Computed values

LC-ωPBE run on GeSi3 [I-42d] finished: cell volume V (16 atoms) = 320.2 Å³, volume per atom = 20.01 Å³
r²SCANh run on Cd4ZnS4Te [Imm2] finished: conventional cell volume = 515.1 Å³, number of formula units Z = 2
DFT-LDA run on GeSb2Se2Te2 [I-4m2] finished: unit cell volume = 378.3 Å³, number of atoms in the cell = 14
HSE06+D3(BJ) run on P [Pa-3] finished: unit cell volume = 252.0 Å³, number of atoms in the cell = 8
SCAN+rVV10 run on CaMgGa4 intermetallic [P6/mmm] finished: volume of the conventional unit cell (6 atoms) = 116.4 Å³
r²SCANh run on orthorhombic CaSiN2 finished: cell volume = 768.0 Å³, number of atoms in the cell = 64
MACE-MPA-0 (machine-learned potential) run on Zn2SiO4 phase II finished: cell volume = 332.0 Å³, number of atoms in the cell = 28, volume per atom = 11.86 Å³
MACE-MPA-0 (machine-learned potential) run on BaLi2S2 (barium lithium sulfide) [P-3m1] finished: volume of the conventional unit cell = 116.1 Å³, number of atoms in the cell = 5
rev-vdW-DF2 run on GeSeS [Pc] finished: cell volume V = 311.4 Å³, number of formula units Z = 4
r²SCAN run on TiSiO4 [I-4] finished: unit cell volume = 247.7 Å³, number of formula units Z = 2, volume per atom = 20.64 Å³
PET-OMat-S (machine-learned potential) run on Fe4Co3 intermetallic [I4/mmm] finished: unit cell volume (Z = 2) = 161.1 Å³
r²SCAN+rVV10 run on AgZnF4 (silver zinc fluoride) [P21/c] finished: cell volume V = 151.9 Å³, number of formula units Z = 2, volume per atom = 12.66 Å³
r²SCAN run on Sr2La2MgRu3O12 [P21/c] finished: unit cell volume = 489.2 Å³, number of atoms in the cell = 40
GGA-PBEsol run on ReMoO6 (rhenium molybdenum oxide) [P4212] finished: unit cell volume = 215.4 Å³, number of atoms in the cell = 16
GGA-PBEsol run on Sn4SeS3 [Pm-3m] finished: unit cell volume = 194.9 Å³, number of formula units Z = 1
rVV10 run on C30H12O4 [P-1] finished: unit cell volume (Z = 2) = 874.4 Å³